DFT results

According to HSE06, CsAuSiSe3 [C2/m] has a calculated E_gap of 2.33 eV.
At the HSE06 level, ZnSe [P6_222] shows a calculated E_gap of 1.64 eV. In experiments on ZnSe (F-43m), the band gap is 2.7 eV (bulk).
At the r2SCAN level, Mg4RhAgAu2 [R-3m] shows a calculated E_gap of 0.00 eV.
At the rev-vdW-DF2 level, H2MnO2 [C2/m] (under biaxial strain of -3% in the (001) plane) shows a calculated E_gap of 0.92 eV.
At the HSE06 level, the (010) surface of MgZn3SSe3 [Cm] (4.0 Å film) shows a calculated E_gap of 3.90 eV.
According to PBE0, TaCl5 [C2/m] has a calculated E_gap of 4.92 eV.
According to DD-r2SCANH with spin-orbit coupling, CsBaP [Pbcn] has a calculated E_gap of 2.33 eV.
According to DD-RSH-CAM, ZnInAlS4 [I-4] (+3% equibiaxial strain in (100), other strain components zero) has a calculated E_gap of 3.71 eV.
At the r2SCAN level, Sr2Zn2Ga [C2/c] shows a calculated E_gap of 0.00 eV.
According to r2SCAN, Mn3Ni9Cd8In [Pm] has a calculated E_gap of 0.00 eV.
At the r2SCAN+rVV10 level, ordered CdSe0.5S0.5 [P3m1] shows a calculated E_gap of 1.19 eV.
At the HSE06 level, VN [I4_1md] shows a calculated E_gap of 0.39 eV. In the lab, VN (NaCl type, Fm-3m) shows a band gap of 0 eV (a metal, no gap).
According to r2SCAN+SOC, SrPd2AsP3 [Imm2] (under biaxial strain of -1.6% in the (010) plane) has a calculated E_gap of 0.00 eV.
At the PBE0@PBE level, InF3 [R-3c] (under biaxial strain of -1% in the (0001) plane) shows a calculated E_gap of 7.17 eV. In experiments on unstrained InF3 (R-3c), the band gap is 8.2 eV.
At the HISS level, the (100) surface of Cs2ReFBr5 [I4mm] (7.5 Å film) (remark: not the ground state) shows a calculated E_gap of 3.74 eV.
At the WC level, ordered Ge0.5Si0.5C [R3m] ([1-100], [0001] shear strain component = +1.2%) shows a calculated E_gap of 0.20 eV.
At the r2SCAN+SOC level, Hf2Ta3N4 [P-3m1] shows a calculated E_gap of 0.00 eV.
At the r2SCAN level, FeNi2Al3 [P4/mmm] shows a calculated E_gap of 0.00 eV.
According to r2SCAN, Ca3Zn4Ga7 [Immm] has a calculated E_gap of 0.00 eV.
At the HSE06 level, Cs2GeCl5I [I4mm] (+0.75% biaxial strain in the (110) plane) shows a calculated E_gap of 2.21 eV.
According to HSE06, orthorhombic WB (under uniaxial strain of +1% in the [001] direction, other dimensions fixed) has a calculated E_gap of 0.00 eV. As measured, unstrained WB (β, orthorhombic Bf CrB-type, Cmcm) has a band gap of 0 eV (metallic, no gap).
At the HSE06 level, BiAs3S6 [P2_1/m] shows a calculated E_gap of 1.41 eV.
At the HSE06+D3 level, ScInS3 [P2_1/m] shows a calculated E_gap of 2.81 eV.
At the HSE06 level, Y8GeTe4Se3 [R-3m] shows a calculated E_gap of 0.00 eV.
At the LDA level, FeCoSi2 [C2/m] shows a calculated E_gap of 0.00 eV.
According to PBE, α-quartz-type GaAsO4 [P3121] has a calculated E_gap of 3.18 eV.
At the HSE06 level, BaMgCo2F8 [P-1] shows a calculated E_gap of 4.86 eV.
According to r2SCAN, Ni3AsSe [Pmc2_1] has a calculated E_gap of 0.00 eV.
At the HSE06 level, NaCl-type SnS shows a calculated E_gap of 0.00 eV. Measurements on SnS (orthorhombic, Pnma) find a band gap of 1.11 eV (single crystal, 77 K, indirect, optical absorption).
According to HSE06+D3, W3Se3S2Te [Cm] ([100], [010] shear strain component = +2.25%) has a calculated E_gap of 1.35 eV.
At the HSE06 level, Ta2VCo2Mo [C2/m] shows a calculated E_gap of 0.00 eV.
According to r2SCAN+U, La2NiRuO6 [P2_1/c] has a calculated E_gap of 0.26 eV.